B2 MnZn (Pm-3m) was studied in MS2, where its net moment equals 0.00 μB/formula unit.
Within r2SCAN, La5Ni2Cu5 (Cmcm) (remark: the magnetic order is undecided) is found to have a magnetic moment of 0.37 μB per formula unit.